DFT-PBEsol predicts that GaAl5P4N2 (Cm) has a volume of the unit cell of 397.6 Å³ and a number of formula units Z of 2.

PET-MAD-S 1.6 (machine-learned potential) gives AgS (F-43m) a conventional cell volume of 180.1 Å³ and a number of atoms in the cell of 8.

DFT-PBEsol predicts that ZrTa3O6 (R-3) has a cell volume (hexagonal axes, Z = 6) of 829.7 Å³ and a volume per atom of 13.83 Å³.

DFT-r2SCAN gives gadolinium disulfide (P21/c) a unit-cell volume of 248.9 Å³, a number of atoms in the cell of 12 and a volume per atom of 20.74 Å³.

DFT-PBEsol predicts that SnPb4Ge5 (R3m) has a cell volume (hexagonal axes) of 930.9 Å³ and a number of atoms in the cell of 30.

r²SCAN+rVV10 predicts that Sn2InSbSe5 (Cmc21) has a volume of the conventional unit cell of 984.8 Å³, a number of atoms in the cell of 36 and a volume per atom of 27.36 Å³.

DFT-r2SCAN gives Y4Pt3Ga16 (P4/mmm) a unit cell volume (Z = 1) of 419.1 Å³.

SevenNet-l3i5 (machine-learned potential) gives Mg4Ce2PtNi (Pm) a volume of the conventional unit cell of 177.5 Å³, a number of formula units Z of 1 and a volume per atom of 22.19 Å³.

SevenNet-l3i5 (machine-learned potential) predicts that A15 V3As has a cell volume V of 106.1 Å³ and a number of atoms in the cell of 8.

DFT-PBEsol gives Ca2Lu2O5 (P4/mmm) a cell volume of 134.6 Å³ and a number of formula units Z of 1.

DFT-r2SCAN predicts that FeCo8 (I4/mmm) has a cell volume V of 195.8 Å³, a number of formula units Z of 2 and a volume per atom of 10.88 Å³.

PET-OMat-S (machine-learned potential) predicts that FeNiB2 (Amm2) has a unit cell volume (Z = 2) of 63.60 Å³.

DFT-PBEsol gives Ti2NbN3 (I4/mmm) a volume of the conventional unit cell (12 atoms) of 116.9 Å³.

DFT-r2SCAN predicts that CoIr8 (I4/mmm) has a volume of the conventional unit cell of 250.4 Å³, a number of atoms in the cell of 18 and a volume per atom of 13.91 Å³.

DFT-r2SCAN predicts that NaLaHf2O6 (I-42m) has a cell volume V (Z = 2) of 263.4 Å³ and a volume per atom of 13.17 Å³.

r²SCAN+rVV10 predicts that Zn2Br7Cl (C2/c) has a unit cell volume of 2487 Å³ and a number of formula units Z of 8.